When Nb2ZnIn (P4/mmm) is calculated with r²SCAN, the L* (CIELAB colour) is 75, the color coordinate a* is 1, the b* is -1 and the CIE 1976 a,b chroma is 2.

We ran MS0 on PbRhCl6 (R-3m) (lattice fixed to that of BaRhCl6) and found that its DOS within ~0.2 eV of E_F is 0.527 states/eV per atom, its spin polarization near the Fermi level is -95.16 % and its maximum site-projected spin moment is 0.495 μB.

When CoIrGaAl (P4mm) is calculated with r²SCAN, the ⟨ε_2^inter⟩ (800–2500 nm) is 22.

When Cs3Ce2AgSe6 (C2/m) is calculated with r2SCAN+rVV10, the Ce–Se nearest-neighbor distance is 2.86 Å, the Ag–Se nearest-neighbor distance is 2.92 Å and the Cs–Se nearest-neighbor distance is 3.54 Å.

When Sr2MgAg (P4/mmm) is calculated with r²SCAN, the 450 nm reflectance is 59 %, the 550 nm reflectance is 49 %, the 633 nm reflectance is 41 % and the 650 nm reflectance is 41 %.

When Co4Ga (I4/m) (-2.4% equibiaxial strain in (001)) is calculated with HSE, the net magnetization is 1.32 μB per atom.

When Ag3BiS2Te2 (C2) is calculated with GGA-PBEsol, the lowest ω_opt(Γ) (< 0 if imaginary) is 30.25 cm^-1.

We ran r²SCAN on Sc2FeSn6 (Cmmm) and found that its ρλ along the worst axis is 38.2 ×10⁻¹⁶ Ω m².

When Sc4Rh2PdAu (R-3m) is calculated with r²SCAN, the ρλ along the worst axis is 9.67 ×10⁻¹⁶ Ω m².

When a 2D sheet of CdSbI (P21/m) (2-layer) is calculated with r2SCAN+D3(BJ), the energy of cleavage is 0.19 J/m^2.

We ran r2SCAN+SOC on electrons in Na3BiO4 (P2/c) and found that its thermopower at 600 K for a doping level of 1e+18 cm⁻³ is -475 μV K⁻¹, its thermopower at 600 K for a doping level of 1e+19 cm⁻³ is -281 μV K⁻¹ and its thermopower at 600 K for a doping level of 1e+20 cm⁻³ is -114 μV K⁻¹.

We ran r2SCAN+rVV10 on C7H7NO4 (Pna21) and found that its carbon 2p occupation number per atom is 2.7, its C 2p-band center vs. VBM (occupied states) is -4.90 eV, its hydrogen 1s occupation number per atom is 0.7, its H 1s-band center vs. VBM (occupied states) is -5.69 eV, its oxygen 2p occupation number per atom is 4.4 and its O 2p-band center vs. VBM (occupied states) is -4.09 eV.

We ran r2SCAN+U on ZnNi9O10 (P-1) and found that its B/G is 2.03, its P-wave velocity V_P is 7.17 km s⁻¹, its transverse sound velocity is 3.91 km s⁻¹, its average acoustic velocity is 4.36 km s⁻¹, its characteristic Debye temperature Θ is 619 K and its minimum lattice contribution to the thermal conductivity is 1.9 W m⁻¹ K⁻¹.

We ran r2SCAN+rVV10 on P42/mnm MgF2(110)/Fm-3m Al(100) (remark: this method missed its lab check) and found that its out-of-plane static dielectric constant of the film is 5.39.

When Hf4C3N (110) (P4/mmm) (thickness t = 6.9 Å) is calculated with rev-vdW-DF2, the DOS within ~0.2 eV of E_F is 0.182 states/eV per atom.

We ran GGA-PBEsol on Ba2As2O7 (Imma) (remark: doubtful) and found that its ε_∞ (isotropic average) is 5.333 and its isotropically averaged refractive index n(λ → ∞) is 2.309.

When Tl6PoO12 (R-3) is calculated with r²SCAN, the Tl 6s partial density of states at the Fermi level per eV per Tl atom is 0.001, the Tl 6p partial density of states at the Fermi level per eV per Tl atom is 0.00, the Po 6p partial density of states at the Fermi level per eV per Po atom is 0.00 and the O 2p partial density of states at the Fermi level per eV per O atom is 0.043.

When Y3Co2Ga9 (Immm) is calculated with r²SCAN, the compression modulus is 96 GPa.

We ran r²SCAN on zirconium silicate (I41/amd) and found that its E_ST (electron) is 0.57 eV.

We ran r2SCAN+rVV10 on CaLa4Bi5 (Immm) and found that its average Bader volume of Ca is 16.0 Å^3, its average Bader volume of La is 25.2 Å^3 and its average Bader volume of Bi is 48.7 Å^3.

We ran r²SCAN on CaLu2Ru (P4/mmm) and found that its DOS within ~0.2 eV of E_F is 0.579 states/eV per atom, its directionally averaged bare plasma frequency is 3.463 eV, its in-plane Drude plasma frequency is 2.959 eV, its unscreened plasma frequency along c is 4.298 eV, its ρ × λ (directional average) is 21.77 10⁻¹⁶ Ω m² and its (ρλ)_ab is 28.03 10⁻¹⁶ Ω m².

We ran r²SCAN on LaScP (I4/mmm) and found that its shear modulus μ is 38.2 GPa, its Young modulus is 97.3 GPa, its Poisson ratio (ν) is 0.27, its ρ_calc is 5.00 g/cm3, its B is 70.7 GPa and its universal anisotropy index A^U is 0.28.

We ran r²SCAN on BaMgPdAu (R3m) and found that its unsigned quadrupole coupling constant (QCC) of Mg is 12.6 MHz, its highest nuclear quadrupole resonance frequency of magnesium is 3.77 MHz, its V_zz at the Pd nucleus is 4.67 ×10²¹ V/m², its quadrupole asymmetry parameter for palladium is 0.00, its unsigned quadrupole coupling constant (QCC) of Pd is 74.5 MHz and its highest nuclear quadrupole resonance frequency of palladium is 22.4 MHz.

We ran HSE on KZn4Bi3 (P4/mmm) and found that its calculated E_gap is 0.00 eV.